We ran DFT (r2SCAN) on CaMgF4 (space group Cmc21) and found that its electron effective mass along the b axis is 0.61 m_0, its conduction-band effective mass along c is 0.68 m_0 and its effective mass of electrons along the crystallographic a axis is 0.68 m_0.